r2SCAN run on Ba6Sr16Ca7 in I4/mmm finished: formation energy from the elements = 0.0 eV/atom
r2SCAN run on Li3Nd3W2O12 in Ia-3d finished: cell volume per atom = 12 Å3/atom
r2SCAN with spin–orbit coupling run on wurtzite indium phosphide in P63mc, conduction-band electrons finished: Seebeck coefficient S at T = 600 K and doping concentration 1e+18 cm⁻³ = -282 μV K⁻¹, Seebeck coefficient S at T = 600 K and doping concentration 1e+19 cm⁻³ = -119 μV K⁻¹, Seebeck coefficient S at T = 600 K and doping concentration 1e+20 cm⁻³ = -73 μV K⁻¹
r2SCAN+rVV10 run on K3Bi2I6Br3 (101) surface in P21/c finished: surface energy γ = 0.2 J/m²
r2SCAN run on ZnMnN2 in P1 finished: theoretical band-gap energy = 0.0 eV
r2SCAN+rVV10 run on Pm-3m NdZn (110)/P-3m1 SrMg2N2 (10-11) interface finished: minimum interfacial distance = 2.54 angstrom, interfacial dipole energy = 1.79 eV
r2SCAN run on La3Ni3Bi4 in I-43d finished: Bader partial charge averaged over La sites = 1.44 e, Bader partial charge averaged over Ni sites = -0.55 e, Bader partial charge averaged over Bi sites = -0.67 e
r2SCAN with HSE06 band edges run on ZnPt3O6 in Cmmm, O-site F (F_O), 4j site at (0, 0.15, 0.5) (remark: further charges may be stable) finished: emission linewidth at room temperature for electron capture by the +1 charge state = 0.30 eV
r2SCAN+U run on Li2Fe3VO8 in R-3m finished: splitting between the top valence band and the next same-spin band = 0.17 eV
r2SCAN+rVV10 run on Ge45Te37Sb18 glass (remark: a learned potential made the glass; this method failed its lab check; its conductivities tend to be low) finished: κAF(300 K) = 0.165 W m⁻¹ K⁻¹, thermal diffusivity coefficient at room temperature = 0.125 mm²/s
r2SCAN+rVV10 with HSE06 band edges run on P4/nmm BaHCl(001) on P63/mmc WSe2(0001) finished: band offset VBM(film) − VBM(substrate) = -1.30 eV, band offset CBM(film) − CBM(substrate) = 1.72 eV
r2SCAN+rVV10 run on Im-3m W (110)/P21/c LaVO4 (011) interface (remark: this method failed a lab check: work of separation) finished: work per unit area to separate the interface into two free surfaces = 1.12 J/m²
r2SCAN run on half-Heusler TiPtSn finished: theoretical band-gap energy = 1.0 eV
HSE06 run on BaAg3In in I4mm, (100) surface, 10.0 Å film finished: density of states N(E) averaged over approximately EF ± 0.2 eV = 0.307 states/eV per atom
r2SCAN+rVV10 run on P21/c Sr2B2O5 (001)/R-3m Sr3V2O8 (01-12) interface finished: work per unit area to separate the interface into two free surfaces = 1.32 J/m², minimum interfacial distance = 2.37 angstrom, interfacial dipole energy = -0.85 eV
r2SCAN run on ordered In0.5Ga0.5 in Pmmn finished: cell volume per atom = 22 Å3/atom